Simulation summary

crystal  space group  functional  DMFT energy of the lowest plasmon for the most conductive or the average polarisation [eV]
MgTaN2  R-3m  r2SCAN+DMFT at 600 K with no U on the anions, paramagnetic  2.26